DFT results

formula	symmetry	method	result
C₂₄H₃₀B₂N₂O₂	P-1	r²SCAN+rVV10	quadrupole coupling size (O) 9.25 MHz; highest NQR line (O) 2.66 MHz; field gradient Vzz (N) -4.10 ×10²¹ V/m²; field gradient's asymmetry (N) 0.42; quadrupole coupling size (N) 2.03 MHz; highest NQR line (N) 1.73 MHz
C₄H₁₆Cl₆N₂Ti	Pnnm	r²SCAN+rVV10	quadrupole coupling size (Ti) 0.947 MHz; highest NQR line (Ti) 0.195 MHz